DFT results

## Li3Ga3As4O12 in I-43d
r²SCAN, harmonic, at constant volume results
harmonic heat capacity C_V at 298 K (r2SCAN): 416 J/(mol K)

## Re3Ni in Pm-3m, element: Ni
r²SCAN, harmonic, at constant volume results
harmonic heat capacity C_V at 298 K (r2SCAN): 94.8 J/(mol K)

## Ca4ZnSi7 in P-6m2
r²SCAN, harmonic, at constant volume results
harmonic heat capacity C_V at 298 K (r2SCAN): 269 J/(mol K)

## calcium scandate (CaSc2O4) in Pnma
r²SCAN, harmonic, at constant volume results
harmonic heat capacity C_V at 298 K (r2SCAN): 136.5 J/(mol K)

## ZnSc4N3 in P6_3/mmc
r²SCAN, harmonic, at constant volume results
harmonic heat capacity C_V at 298 K (r2SCAN): 160.0 J/(mol K)

## LiLuScTaO6 in Pm
r²SCAN, harmonic, at constant volume results
harmonic heat capacity C_V at 298 K (r2SCAN): 189 J/(mol K)

## Cu2GaAlS4 in I-4
r²SCAN, harmonic, at constant volume results
harmonic heat capacity C_V at 298 K (r2SCAN): 176.0 J/(mol K)

## Tb4Ga13 in Im-3m
r²SCAN, harmonic, at constant volume results
harmonic heat capacity C_V at 298 K (r2SCAN): 411 J/(mol K)

## BeSc2Te4 in Pnma
r²SCAN+rVV10, harmonic, at constant volume results
harmonic heat capacity C_V at 298 K (r2SCAN): 162.4 J/(mol K)

## Na2Sn3O7 in Pnma
r²SCAN, harmonic, at constant volume results
harmonic heat capacity C_V at 298 K (r2SCAN): 234 J/(mol K)

## B28C3 in P1
r²SCAN, harmonic, at constant volume results
harmonic heat capacity C_V at 298 K (r2SCAN): 335 J/(mol K)

## Pd2AuCd in P4/mmm
r²SCAN, harmonic, at constant volume results
harmonic heat capacity C_V at 298 K (r2SCAN): 96.8 J/(mol K)

## BaSnS3 in Pnma
r²SCAN+rVV10, harmonic, at constant volume results
harmonic heat capacity C_V at 298 K (r2SCAN): 116.0 J/(mol K)

## Li4MgMnN4 in Pmmn
r²SCAN, harmonic, at constant volume results
harmonic heat capacity C_V at 298 K (r2SCAN): 174 J/(mol K)

## ordered Mg0.25Zn0.75Se in I-42m
r²SCAN, harmonic, at constant volume results
harmonic heat capacity C_V at 298 K (r2SCAN): 47.0 J/(mol K)

## La2GaP in Cmcm
r²SCAN, harmonic, at constant volume results
harmonic heat capacity C_V at 298 K (r2SCAN): 95.6 J/(mol K)